DFT results

We ran r2SCAN on Ir$_{7}$Si (Fm$\bar{3}$m) and found that its bulk modulus B$_{0}$ is 353 GPa.

We ran HSE06 on CsAsS$_{2}$ (C2/c) and found that its theoretical band-gap energy is 2.73 eV.

When InCuAgF$_{6}$ (C2/c) is calculated with r2SCAN, the bulk modulus B$_{0}$ is 43 GPa.

When the In$_{14}$Co$_{7}$Zr$_{9}$(111) surface (Fm$\bar{3}$m) is calculated with r2SCAN, the γ$_{surf}$ is 1.11 J m-2.

We ran r2SCAN on LiAsTeO$_{6}$ (R3) and found that its ΔH$_{f}$ is -1.26 eV per atom.

When MgHf3Ru2 (P4/mmm) is calculated with r2SCAN, the mean Mg Bader volume is 6.2 Å^3, the mean Hf Bader volume is 17.7 Å^3 and the mean Ru Bader volume is 22.7 Å^3.

When AlGa$_{4}$Ir$_{5}$ (P4/mmm) is calculated with r2SCAN, the resistivity–mean free path product along the worst axis is 19.7 ×10⁻¹⁶ Ω m².

When Rh$_{3}$CuO$_{6}$ (Cmmm) is calculated with r2SCAN, the net magnetic moment μ is 0.00 μB/atom.